## rhombohedral PdSiF6 (R-3)
r2SCAN results
n(Pd 4d) per atom summed over filled states: 8.2
DOS-weighted average of E − E_VBM over occupied Pd 4d states: -1.09 eV
n(Si 3p) per atom summed over filled states: 0.6
DOS-weighted average of E − E_VBM over occupied Si 3p states: -5.79 eV
n(F 2p) per atom summed over filled states: 5.6
DOS-weighted average of E − E_VBM over occupied F 2p states: -3.57 eV

## monoclinic Cs2TeSe4 (C2/m)
r²SCAN+rVV10 results
elastic constant C44: 8.1 GPa
elastic constant C55: 12.1 GPa
elastic constant C66: 14.2 GPa
elastic constant C15: -6.6 GPa
elastic constant C25: -4.7 GPa
elastic constant C35: -4.7 GPa

## LiSrP (P63/mmc), (0001) surface, ending in half a plane of Sr over LiP
r2SCAN results
remark: The ionisation energy lies outside the usual range, so it may be wrong
Sr surface-atom displacement along the outward normal, referenced to the slab center: -0.41 Å

## orthorhombic NpAmO3 (Pnma)
r²SCAN+U results
total magnetic moment per atom: 2.00 μB/atom

## orthorhombic MgCd2S3 (Imm2), interstitial sulfur, in the growth that favours it most
r²SCAN with HSE06 band edges results
defect formation enthalpy with the Fermi energy at midgap: 1.53 eV

## orthorhombic Li2Mn3SnO8 (Cmc21)
r²SCAN+U results
heat of formation: -2.07 eV atom⁻¹

## monoclinic BiGaSnO5 (C2/c)
r2SCAN results
remark: has imaginary modes; without LO-TO splitting
highest-frequency Γ mode without LO–TO splitting: 774 cm⁻¹

## K2NaLuP2 (Ibam)
r²SCAN+rVV10 results
energy separation ΔE to the next valence band: 0.54 eV

## triclinic Ni5(SeO3)4Br2 (P-1)
r²SCAN+U results
antiferromagnetic transition temperature: 27 K
magnetic transition temperature (MFA): 48 K
Weiss constant θ: -29 K
spin wave (SW) bandwidth WSW: 16 meV
maximum magnon velocity v_max: 2.0 km/s
lowest magnon velocity: 0.81 km/s

## monoclinic LiCa2YSe4 (P2/m)
r2SCAN results
electron mass parallel to the b-axis: 0.29 m0
conduction-band effective mass along the [101] axis: 0.32 m0
conduction-band effective mass along the [10−1] axis: 4.0 m0

## Fe4Ni5 (I4/mmm)
r2SCAN results
heat of formation: -0.08 eV atom⁻¹

## orthorhombic Ca3InN3 (Cmcm), at 300 K
r2SCAN results
lattice thermal conductivity: 5.3 W/m·K
lattice thermal conductivity κl in the absence of isotopic disorder: 5.4 W/m·K
lattice thermal conductivity at a crystallite size of 100 nm: 3.3 W/m·K
lattice contribution to the thermal diffusivity: 2.6 mm²/s
volumetric heat capacity at constant volume: 2.05 MJ/(m³ K)
heat-capacity-weighted mean anharmonic linewidth relative to frequency (%): 2.1

## orthorhombic Pb2OClF(111) on top of cubic Li3Sb(111)
r²SCAN+rVV10 with HSE06 band edges results
ΔEv (film relative to the substrate): -3.40 eV
ΔEc (film relative to the substrate): -1.09 eV

## orthorhombic Sb2Se3
r²SCAN+rVV10 results
S11 at 0 K: 42.3 1/TPa
S22 at 0 K: 14.9 1/TPa
S33 at 0 K: 31.2 1/TPa
S12 at 0 K: -4.60 1/TPa
S13 at 0 K: -11.8 1/TPa
S23 at 0 K: -6.56 1/TPa

## tetragonal Sr4PBiO (I4mm)
PBEsol results
lowest zone-centre optic mode frequency (negative when imaginary): 56.07 cm⁻¹

## monoclinic Cu5Ga (C2/m)
r2SCAN results
zz component of the Ga electric-field-gradient tensor in its principal axis system: 0.57 ×10²¹ V/m²
Ga-site field-gradient asymmetry parameter: 0.50
modulus of the gallium nuclear quadrupole coupling e²Qq/h: 2.36 MHz
maximum gallium nuclear quadrupole resonance (NQR) frequency: 1.23 MHz